With r2SCAN, we obtain for the thorium tungsten sulfide ThW6S8 in R-3, #148 a cell volume V (hexagonal axes, Z = 3) of 827.6 Å³.
Calculations on Ce4H(NH2)3N4 in Cm, #8 with r²SCAN+rVV10 yield a cell volume V (36 atoms) of 393.8 Å³ and a volume per atom of 10.94 Å³.